First-principles data

Compound, Symmetry, Case, Theory, Remark, Result, experiment
Sb2Se3, R-3c, "(01-12) surface, ending in Se over Sb, from the bulk band edges", HSE06, -, surface EA 4.25 eV, Sb2Se3 (Pnma): surface electron affinity 4.15 eV
intermetallic V3Rh, No. 71, -, r²SCAN, -, free-carrier plasma energy without interband screening 3.99 eV; minimum unscreened plasma energy over polarizations 3.52 eV; lowest plasmon excitation energy 10.51 eV; quasi-static Q_LSPR (−ε1/ε2) at 633 nm 0.28; solar-weighted absorptance of an optically thick sample 33 %; daylight transmission at 10 nm thickness 16 %, -
iridium germanide (IrGe), No. 186, -, HSE06, -, mean density of states in a window of roughly ±0.2 eV centred on EF 0.343 states/eV per atom; mean magnitude of the group velocity on the Fermi surface 7.843 10⁵ m/s; total energy with respect to the Pnma structure 655.3 meV atom⁻¹, -
Pa-3 SrN2O6(100) on F-43m BeS(100), -, -, r2SCAN+rVV10, -, minimum interfacial distance 1.63 Å, -
TiCdAl2, P4/mmm, (101) surface, r²SCAN, -, vacuum work function 4.00 eV, -
GaTa4C2As, No. 187, at the lattice parameters of Ta4SnC2As, SCAN, -, computed VBM–CBM gap 0.00 eV, -
"F-43m AgI(100) on F-43m CdTe(100), fit 2", -, -, r2SCAN+rVV10 with HSE06 band edges, not checked against measurements, valence band lineup (film measured from the substrate) 0.07 eV; conduction band lineup (film measured from the substrate) 1.06 eV, -
melilite-type Be2Dy2GeO7, -, at a temperature of 600 K, r²SCAN, -, 50% thermal conductivity accumulation frequency at 100 nm grain size 62 cm^-1; 90% thermal conductivity accumulation frequency at 100 nm grain size 389 cm^-1, -
thallium gold tin telluride (TlAuSnTe2), No. 13, -, r2SCAN+rVV10, -, solar-weighted absorptance of an optically thick sample 53 %; daylight transmission at 10 nm thickness 22 %; hyperbolic bandwidth 0.00 eV; mean imaginary dielectric constant ε₂ due to interband transitions at wavelengths of 800 to 2500 nm 14, -
β-Si3N4, -, pair made of B incorporated on the Si sublattice and a missing N atom, PBE0, B_Si–v_N(-2) has rearranged away from the named sites, charge-state transition level (0/2-) referenced to the VBM 5.07 eV, -
2H-MoS2, No. 194, pair made of C incorporated on the S sublattice and Ti incorporated on the Mo sublattice, HSE06, -, complex binding energy for Fermi energy at the valence band edge (positive = bound) 0.21 eV; complex binding energy for Fermi energy at mid-gap (positive = bound) -0.08 eV; complex binding energy for Fermi energy at the conduction band edge (positive = bound) -0.92 eV; complex binding energy for neutral defects (positive = bound) 0.21 eV, -
intermetallic VMoPt4, No. 47, -, r²SCAN, -, modulus of the molybdenum nuclear quadrupole coupling e²Qq/h 1.38 MHz; highest NQR transition frequency for Mo 0.411 MHz, -
TmSeO3Cl, No. 62, -, PET-OMat-S (machine-learned potential), -, volume 18.5 Å3/atom, -
zinc aluminum sulfide (Zn5Al2S8), No. 119, -, r²SCAN, -, closest Al–S contact distance 2.23 Å; closest Zn–S contact distance 2.30 Å, -
cubic BaFeO3, Pm-3m, "Lu substituting for Ba, 1 in 8", PBEsol, -, lattice constant a 3.870 Å; average bond length at the dopant site (12 nearest neighbors) 2.641 Å; change in cell volume per atom -1.637 %, -
La2GeBr2, P-3m1, on the lattice of La2SiBr2, rev-vdW-DF2, -, elastic constant C33 25.95 GPa; elastic constant C44 11.58 GPa; Hill-averaged Poisson ratio 0.263, -